First-principles data

At the r2SCAN level, CN$_3$S$_4$Sc$_8$ (R$\bar{3}$m) shows a ΔE$_f$ of -1.98 eV per atom. At the WC level, intermetallic BaCu$_2$Sn (R$\bar{3}$m) shows a computed band gap of 0.00 eV.